Simulation summary

## ordered CdTe0.2S0.8 (I-4m2), S-site vacancy, site 4f at 0 0.5 0.64
r²SCAN+rVV10 with HSE06 band edges results
(0/2+) CTL above the VBM: 0.51 eV
(0/2+) CTL below the CBM: 0.87 eV

## CH2ClF (P21), at 1 GPa
HSE06+D3 results
longest center-to-vertex distance in the C coordination polyhedron: 1.085 Å
change in cell volume: -10.37 %

## MgZn3O4 (Pmmm)
GGA-PBEsol results
theoretical density: 6.112 g/cm^3
mean distance to the closest neighbouring atom: 2.122 Å
unit-cell edge length a: 3.017 Å
b lattice parameter: 4.257 Å
cell parameter along the c axis: 6.017 Å
mean separation ⟨d⟩ between zinc and its 6 closest neighbors: 2.134 Å

## intermetallic Sr2AgZn4In3 (P-4m2)
r²SCAN results
unscreened plasma energy of the conduction electrons: 5.11 eV
minimum unscreened plasma energy over polarizations: 4.57 eV
energy of the lowest plasmon mode: 10.88 eV
plasmonic quality factor −ε1/ε2 at 633 nm: 0.39
solar absorptance αs (opaque): 34 %
luminous transmittance T_lum for a 10 nm thin film: 26 %

## CaIn2O4 (calcium indium oxide) (Cmcm)
GGA-PBEsol results
lowest optical phonon frequency at Γ (imaginary shown as negative): 51.66 cm⁻¹
average electronic part of the relative permittivity: 4.764
lattice thermal conductivity (κxx + κyy + κzz)/3 at 300 K: 5.502 W/m-K
orientation-averaged phonon thermal conductivity at 300 K for isotopically pure material: 5.516 W/m-K
zero-frequency electronic refractive index (directional average): 2.183

## Na2LiInBr4 (sodium lithium indium bromide) (Cmcm)
r²SCAN+rVV10 results
energy separation between the two highest valence bands: 0.00 eV

## Cs2AcU3O12 (cesium actinium uranium oxide) (R-3m)
r²SCAN results
cesium electric field gradient (Vzz): 0.86 ×10²¹ V/m²
Cs-site field-gradient asymmetry parameter: 0.00
magnitude of e²qQ/h at the Cs site: 0.071 MHz
highest NQR transition frequency for Cs: 0.015 MHz
actinium electric field gradient (Vzz): 46.1 ×10²¹ V/m²
Ac-site field-gradient asymmetry parameter: 0.00

## LaNbO4 (lanthanum niobium oxide) (Cmc2_1)
MACE-MPA-0 (machine-learned potential) results
heat of formation: -3.24 eV/atom

## Pb2Sn2P3 (lead tin phosphide) (R-3m)
r²SCAN+rVV10 results
net magnetic moment μ: 0.00 μB per atom

## tetradymite-type Bi2TeSe2, Se-site vacancy
DD-RSH-CAM results
(0/2+) CTL above the VBM: 0.88 eV
(0/2+) CTL below the CBM: 0.20 eV

## intermetallic Ni14IrZn (Amm2)
r²SCAN results
average volume of nickel atoms by Bader partitioning: 10.7 Å³
average volume of iridium atoms by Bader partitioning: 16.0 Å³
average volume of zinc atoms by Bader partitioning: 9.9 Å³

## Nb6Mo5Zn (Immm)
r²SCAN results
N(EF): 0.60 per eV per atom

## Gd4ZrO4Se4 (C2/m)
r²SCAN results
E above hull: 19 meV atom⁻¹
cohesive energy per atom: 6.28 eV/atom
theoretical density: 6.89 g/cm^3

## intermetallic CeAu2In (Fm-3m)
r²SCAN results
calculated band gap including spin-orbit coupling: 0.00 eV

## CaYCuTe3 (calcium yttrium copper telluride) (Cmcm)
r²SCAN+rVV10 shifted to the HSE06 gap results
na(589 nm): 3.32
refractive index along the b axis at 589 nm: 3.40
index of refraction for c-polarized light (589 nm): 3.41

## YMn2Ge2 (yttrium manganese germanide) (I4/mmm)
r²SCAN results
C11: 156 GPa
C12: 47.4 GPa
C13: 49.8 GPa
C33: 157 GPa
C44: 50.0 GPa
C66: 49.7 GPa